With the study of a defect in HSE06 (in r2SCAN's lattice), we obtain for an iron-on-aluminum substitution in indium aluminum phosphide (InAl3P4) (P-43m) an acceptor transition level of the defect above the valence band maximum (HSE06) of 0.98 eV and an ionisation energy of the defect's deepest level with respect to the nearer band edge (HSE06) of 0.98 eV.